Cd3HgTe4 [Amm2]
functional: DFT-HSE06
unit cell volume: 565.5 Å³
number of formula units Z: 2
volume per atom: 35.34 Å³